DFT results

| compound | space group | theory | result |
|---|---|---|---|
| RuSrO3 | P4/mmm | DFT (r2SCAN) | magnetic moment 0.00 μB/formula unit |
| Ti4CoCu | P4/mmm | LDA (VWN) | magnetic moment 0.00 μB per formula unit |
| ZnSnAs2 | Pna21 | DFT (PBE) | total spin moment per formula unit 0.00 μB |
| Ta4Ru5Zn | P4/mmm | DFT (r2SCAN) | total magnetic moment 1.09 μB per formula unit |
| NiAg2Sr2O2Se2 | I4/mmm | DFT (r2SCAN) | magnetic moment 0.00 μB per formula unit |
| PtMn3N | P-4m2 | PBEsol+SOC | magnetic moment 0.00 μB per formula unit |
| CuRhHf4 | Cmmm | r2SCAN+rVV10 | total spin moment 0.00 μB per formula unit |
| AgIn2AlSb2Te2 | P-4m2 | r2SCAN+rVV10 | total moment μ_tot 0.00 μB per formula unit |
| Sc2KB2O2 | R-3m | r2SCAN+rVV10 | total moment μ_tot 0.00 μB per formula unit |
| NiP3O9 | P2_12_12_1 | r2SCAN+U | total magnetic moment per formula unit 0.00 μB |
| Ta4TiLa4Tl6O21 | P4/m | DFT (r2SCAN) | total spin moment per formula unit 0.00 μB |
| ReSnF6 | Fm-3m | DFT (r2SCAN) | total magnetic moment 0.00 μB per formula unit |
| TlFeSi3O8 | P-1 | PBE+U | net moment per formula unit 0.00 μB |
| Re6Hf2Y | Cmcm | DFT (r2SCAN) | total magnetic moment 0.00 μB per formula unit |
| WS4 | P1 | r2SCAN+rVV10 | magnetic moment 0.00 μB/formula unit |
| half-Heusler SnPtU | - | DFT (r2SCAN) | net moment 0.00 μB/formula unit |